First-principles data

* monoclinic Mn5Na2I12 (#10), element: I: PET-OMat, harmonic (on a structure that the potential relaxed and DFT didn't) ratio of the lowest phonon gap's upper edge to its lower (1 if there is no gap) by a learned potential 1, zero-point energy by a learned potential 15.9 meV per atom, vibrational entropy at 298 K by a learned potential 960 J/(mol K), harmonic heat capacity at 298 K by a learned potential 466 J/(mol K), mean frequency of I's vibrations by a learned potential 69 cm⁻¹
* cubic Rb2Ge2O3 (#199): a learned potential, harmonic, on a structure that the potential relaxed and DFT didn't ratio of the lowest phonon gap's upper edge to its lower (1 if there is no gap) by a learned potential 1.05, zero-point energy by a learned potential 44.1 meV per atom, vibrational entropy at 298 K by a learned potential 215.6 J/(mol K)